ordered NbW0.5Mo0.5 (Cmm2) / PBEsol+DMFT / linear specific heat coefficient γ 3.198 mJ/(mol K²)
Hf4RuRh (P4/mmm) / PBEsol+DMFT / linear specific heat coefficient γ 10.152 mJ/(mol K²)
intermetallic Ir3Rh (P6_3/mmc) / PBEsol+DMFT / linear specific heat coefficient γ 11.696 mJ/(mol K²)
ordered MoSi0.5Ge0.5 (Cmmm) / PBEsol+DMFT / linear specific heat coefficient γ 4.520 mJ/(mol K²)
intermetallic Rh3Ga (Fm-3m) / PBEsol+DMFT / linear specific heat coefficient γ 26.696 mJ/(mol K²)
intermetallic ScCrIr6 (P4/mmm), in the TiCrIr6 lattice / PBEsol+DMFT / linear specific heat coefficient γ 12.456 mJ/(mol K²)
CoIrNiPtCu6 (Pm), 1/1 superlattice / PBEsol+DMFT / linear specific heat coefficient γ 42.89 mJ/(mol K²)
BaMnP (barium manganese phosphide) (P4/nmm) / PBEsol+DMFT / linear specific heat coefficient γ 32.64 mJ/(mol K²)
ordered CoS0.5Te0.5 (P-4m2) / PBEsol+DMFT / linear specific heat coefficient γ 6.296 mJ/(mol K²)
TiCoSi (titanium cobalt silicide) (Pnma), P = 8 GPa / PBEsol+DMFT / linear specific heat coefficient γ 7.137 mJ/(mol K²)
intermetallic NbMn (Pm-3m) / PBEsol+DMFT / linear specific heat coefficient γ 1.868 mJ/(mol K²)
BaIrRhO6 (P312) / PBEsol+DMFT / linear specific heat coefficient γ 8.289 mJ/(mol K²)
intermetallic Zr5RuFe4 (P4/mmm), in the Ti5RuFe4 lattice / PBEsol+DMFT / linear specific heat coefficient γ 12.82 mJ/(mol K²)
Nb2SnReSe8 (Cm), +2.25% uniaxial strain along [010] / PBEsol+DMFT / linear specific heat coefficient γ 12.19 mJ/(mol K²)
CrIr2, (001) film, about 8 Å thick ({0001} on the underlying hexagonal axes) / PBEsol+DMFT / linear specific heat coefficient γ 12.828 mJ/(mol K²)
SrFeN2 (Cmce), +1.5% biaxial strain in the (100) plane / PBEsol+DMFT / linear specific heat coefficient γ 12.528 mJ/(mol K²)